compound  symmetry  theory  plasma frequency anisotropy ωp,max/ωp,mid
Dy6MgSc2HfS14  P2/m  r2SCAN+rVV10  5.7